Simulation summary

- La3Ni2Cu9 in Immm: r2SCAN absorption of a small sphere in water (400 to 700 nm) 18 μm²/μm³, absorption of a small sphere in water (700 to 1350 nm) 5.0 μm²/μm³
- SbF5 in C2/c: r2SCAN+rVV10 elastic constant (C46) -1.7 GPa
- PdNiCuO4 in Imma: r2SCAN+U energy above hull 25 meV/atom, density 6.46 g/cm³
- Sr2GeSe4 in Ama2, germanium-site vacancy: r2SCAN+rVV10 with HSE06 band edges emission width at 300 K (electron capture at charge +1) 0.40 eV
- Mg2PoTe in I-42d: HSE06+D3 formation energy -0.82 eV/atom
- ZnRhSr2 in Amm2: r2SCAN states at the Fermi level 0.47 per eV per atom
- CuLi6Cl8 in I4/mmm: r2SCAN+SOC orbital moments (spins along c, Cu) 0.075 μB, orbital moments (spins along [1 −1 0], Cu) 0.027 μB
- TiZrBa2N4 in P4mm, 300 K: r2SCAN median free path (heat carriers) 31 nm, median speed (heat carriers) 2.5 km/s, median lifetime (heat carriers) 12 ps
- La4MgMo2O12 in P-1: r2SCAN+U free path beyond which half of the heat is carried at 300 K by the Boltzmann equation in r2SCAN+U 35.1 nm, share of the heat-carrying phonons' scattering that is by four-phonon collisions at 300 K by the Boltzmann equation in r2SCAN+U 6.7 %
- Ni3Zr8IrN8Se8 in R-3m: r2SCAN density 6.94 g/cm³, energy above competing phases 52 meV/atom, cohesive energy 5.87 eV/atom, states at Fermi level 0.31 per eV per atom
- monoclinic Ga2O3, complex of a lithium-for-gallium substitution and a zirconium-for-gallium substitution: PBE0 transition level above valence band (+2/+1) 1.05 eV, transition level above valence band (+1/0) 1.18 eV, transition level above valence band (0/-1) 1.57 eV
- TcSnF6 in R-3: r2SCAN field gradient Vzz (F) 11.7 ×10²¹ V/m², field gradient's asymmetry (F) 0.19